Simulation summary

YCo3Zn2 (space group P6/mmm) was studied in r²SCAN, where its electronic density of states at the Fermi level N(E_F) equals 0.34 per eV per atom.
Within r²SCAN, rhombohedral Ti2AgN (space group R-3m, No. 166) is found to have an electronic density of states at the Fermi level N(E_F) of 0.28 per eV per atom.
hexagonal Y2Fe17 (space group P63/mmc) was studied in r²SCAN, where its electronic density of states at the Fermi level N(E_F) equals 0.54 per eV per atom.
SrRhBi (space group P21/m) was studied in r2SCAN+rVV10, where its electronic density of states at the Fermi level N(E_F) equals 0.43 per eV per atom.
Sr2Ni15Cu2 (space group R-3m) was studied in r²SCAN, where its electronic density of states at the Fermi level N(E_F) equals 0.97 per eV per atom.
tetragonal Mg5In4 (space group I4/mmm, No. 139) was studied in r²SCAN, where its electronic density of states at the Fermi level N(E_F) equals 0.39 per eV per atom.
Within r²SCAN, monoclinic Mn2Pd4Au3 (space group C2/m, No. 12) is found to have an electronic density of states at the Fermi level N(E_F) of 0.26 per eV per atom.
hexagonal PuAgCd (space group P-6m2, No. 187) was studied in r²SCAN, where its electronic density of states at the Fermi level N(E_F) equals 1.07 per eV per atom.
Within r²SCAN, monoclinic Hf5Ti2In5 (space group C2/m, No. 12) is found to have an electronic density of states at the Fermi level N(E_F) of 0.48 per eV per atom.
tetragonal TiIr2Pd (space group P4/mmm, No. 123) was studied in r²SCAN, where its electronic density of states at the Fermi level N(E_F) equals 0.49 per eV per atom.
Within r²SCAN, cubic NbFe4Cu (space group F-43m, No. 216) is found to have an electronic density of states at the Fermi level N(E_F) of 1.07 per eV per atom.
Pd3Pt2Sb2 (space group C2/m) was studied in r²SCAN, where its electronic density of states at the Fermi level N(E_F) equals 0.40 per eV per atom.
Within r²SCAN, tetragonal Ti2VSi2 (space group P4/mbm, No. 127) is found to have an electronic density of states at the Fermi level N(E_F) of 0.40 per eV per atom.
monoclinic Mg8RhPd2 (space group C2/m, No. 12) was studied in r²SCAN, where its electronic density of states at the Fermi level N(E_F) equals 0.36 per eV per atom.
Within r²SCAN, monoclinic Hf5TiC5 (space group C2/m, No. 12) is found to have an electronic density of states at the Fermi level N(E_F) of 0.29 per eV per atom.
Within r2SCAN+rVV10, orthorhombic Sr2RhPdBi4 (space group Amm2, No. 38) is found to have an electronic density of states at the Fermi level N(E_F) of 0.38 per eV per atom.
Within r²SCAN, monoclinic Sr6Au2N (space group P21/c, No. 14) is found to have an electronic density of states at the Fermi level N(E_F) of 0.55 per eV per atom.
Within r2SCAN+rVV10, trigonal Y2PI2 (space group P-3m1, No. 164) is found to have an electronic density of states at the Fermi level N(E_F) of 0.28 per eV per atom.
Within r²SCAN, hexagonal TiIrGa (space group P-62m, No. 189) is found to have an electronic density of states at the Fermi level N(E_F) of 0.14 per eV per atom.
Within r²SCAN, orthorhombic CaNi (space group Pnma, No. 62) is found to have an electronic density of states at the Fermi level N(E_F) of 0.38 per eV per atom.
Within r²SCAN, KMg3In2 (space group Immm) is found to have an electronic density of states at the Fermi level N(E_F) of 0.56 per eV per atom.
Within r²SCAN, orthorhombic La2Au9Zn3 (space group C222, No. 21) is found to have an electronic density of states at the Fermi level N(E_F) of 0.35 per eV per atom.
Sc4NS2 (space group Cmmm) was studied in r²SCAN, where its electronic density of states at the Fermi level N(E_F) equals 0.40 per eV per atom.
Within r²SCAN, monoclinic NiPdGa2 (space group P21, No. 4) is found to have an electronic density of states at the Fermi level N(E_F) of 0.30 per eV per atom.